KCdFBrCl (No. 6) | HSE06 | mixing energy relative to KCdFCl2 and KCdFBr2 in the P21/m structure 2.120 meV atom⁻¹